First-principles data

- Ba4SrGa5Sn in P-6m2: r2SCAN meta-GGA abs. cross section per particle volume (small sphere in water, 400–700 nm) 15 μm²/μm³, abs. cross section per particle volume (small sphere in water, 700–1350 nm) 4.3 μm²/μm³
- CaPdAu$_{4}$ in F$\bar{4}$3m, No. 216: r2SCAN meta-GGA abs. cross section per particle volume (small sphere in water, 400–700 nm) 20 μm²/μm³, abs. cross section per particle volume (small sphere in water, 700–1350 nm) 3.4 μm²/μm³
- GdPuMn$_{2}$As$_{2}$O$_{2}$ in P4mm, No. 99: r2SCAN meta-GGA abs. cross section per particle volume (small sphere in water, 400–700 nm) 8.8 μm²/μm³, abs. cross section per particle volume (small sphere in water, 700–1350 nm) 2.4 μm²/μm³
- Sr$_{2}$MgNi$_{3}$Sn$_{4}$ in P$\bar{4}$m2, No. 115: r2SCAN meta-GGA abs. cross section per particle volume (small sphere in water, 400–700 nm) 24 μm²/μm³, abs. cross section per particle volume (small sphere in water, 700–1350 nm) 7.5 μm²/μm³
- Zr$_{2}$Pd$_{9}$Cu in P4/mmm, No. 123: r2SCAN meta-GGA abs. cross section per particle volume (small sphere in water, 400–700 nm) 9.7 μm²/μm³, abs. cross section per particle volume (small sphere in water, 700–1350 nm) 4.4 μm²/μm³
- HfPdGa in P-62c: r2SCAN meta-GGA abs. cross section per particle volume (small sphere in water, 400–700 nm) 12 μm²/μm³, abs. cross section per particle volume (small sphere in water, 700–1350 nm) 3.4 μm²/μm³
- Ca$_{3}$Zn$_{2}$In$_{4}$ in C2/m, No. 12: r2SCAN meta-GGA abs. cross section per particle volume (small sphere in water, 400–700 nm) 18 μm²/μm³, abs. cross section per particle volume (small sphere in water, 700–1350 nm) 2.9 μm²/μm³
- ScNb3Sn2C2 in P3m1: r2SCAN meta-GGA abs. cross section per particle volume (small sphere in water, 400–700 nm) 14 μm²/μm³, abs. cross section per particle volume (small sphere in water, 700–1350 nm) 5.6 μm²/μm³
- AgGa6Al12 in R-3: r2SCAN meta-GGA abs. cross section per particle volume (small sphere in water, 400–700 nm) 3.8 μm²/μm³, abs. cross section per particle volume (small sphere in water, 700–1350 nm) 0.97 μm²/μm³
- SrAg2TeSe4 in Imma: r2SCAN+rVV10 abs. cross section per particle volume (small sphere in water, 400–700 nm) 22 μm²/μm³, abs. cross section per particle volume (small sphere in water, 700–1350 nm) 3.5 μm²/μm³
- Er$_{3}$Ag$_{3}$Ga$_{8}$ in Immm, No. 71: r2SCAN meta-GGA abs. cross section per particle volume (small sphere in water, 400–700 nm) 10 μm²/μm³, abs. cross section per particle volume (small sphere in water, 700–1350 nm) 3.6 μm²/μm³
- Zr$_{2}$IrPt in Amm2, No. 38: r2SCAN meta-GGA abs. cross section per particle volume (small sphere in water, 400–700 nm) 12 μm²/μm³, abs. cross section per particle volume (small sphere in water, 700–1350 nm) 5.6 μm²/μm³
- Y$_{2}$In$_{5}$Sn in Pbam, No. 55: r2SCAN meta-GGA abs. cross section per particle volume (small sphere in water, 400–700 nm) 13 μm²/μm³, abs. cross section per particle volume (small sphere in water, 700–1350 nm) 3.6 μm²/μm³
- Zr$_{2}$Pd$_{9}$Te in P4/mmm, No. 123: r2SCAN meta-GGA abs. cross section per particle volume (small sphere in water, 400–700 nm) 10 μm²/μm³, abs. cross section per particle volume (small sphere in water, 700–1350 nm) 3.6 μm²/μm³
- TaP$_{4}$ in C2/c, No. 15: r2SCAN meta-GGA abs. cross section per particle volume (small sphere in water, 400–700 nm) 12 μm²/μm³, abs. cross section per particle volume (small sphere in water, 700–1350 nm) 6.7 μm²/μm³
- WMo4 in I4/m: r2SCAN meta-GGA abs. cross section per particle volume (small sphere in water, 400–700 nm) 9.0 μm²/μm³, abs. cross section per particle volume (small sphere in water, 700–1350 nm) 4.8 μm²/μm³